Computed values

Compound  Symmetry  Method  Molar heat capacity at constant volume at 50 K [J/(mol K)]  Molar heat capacity at constant volume at 100 K [J/(mol K)]  Molar heat capacity at constant volume at 200 K [J/(mol K)]  Molar heat capacity at constant volume at 298 K [J/(mol K)]  Molar heat capacity at constant volume at 600 K [J/(mol K)]  Molar heat capacity at constant volume at 1000 K [J/(mol K)]
Au3Pr3Sb4  I-43d  r²SCAN+rVV10  128  205  237  244  248  249